* Dy2SbSe in Pmmn, (010) surface: DFT-r2SCAN (remark: on (010), next to Dy) energy of NH3's fragments side by side in r2SCAN -0.17 eV